Computed values

compound, symmetry, system, functional, result
Mg2ZrAl, P4/mmm, -, DFT-r2SCAN, incompressibility 74 GPa
La3ZnIn2, P4/mmm, -, DFT-r2SCAN, bare conduction-electron plasma energy E_p 3.21 eV; lowest plasmon energy 11.65 eV; localized surface plasmon resonance quality factor −ε_1/ε_2 at 633 nm 0.06; percentage of solar radiation absorbed by an opaque slab 40 %; visible light transmittance of a 10 nm film 19 %; width of the hyperbolic region 0.00 eV
InGa3Se4, Pm-3m, -, rSCAN, D(E) averaged from about 0.4 eV below to about 0.4 eV above E_F 0.355 states/eV per atom
Ca2MgAsP, Cmc21, holes, r2SCAN + SOC, Seebeck coefficient at 600 K and a carrier concentration of 1e+18 cm⁻³ 644 uV/K; Seebeck coefficient at 600 K and a carrier concentration of 1e+19 cm⁻³ 447 uV/K; Seebeck coefficient at 600 K and a carrier concentration of 1e+20 cm⁻³ 259 uV/K; Seebeck coefficient at 600 K and a carrier concentration of 1e+21 cm⁻³ 114 uV/K